| Compound | Space group | Method | Conventional cell volume (Z = 2) [Å³] |
|---|---|---|---|
| BiSb3Te6 | P21/m | PET-MAD-S 1.6 (machine-learned potential) | 724.0 |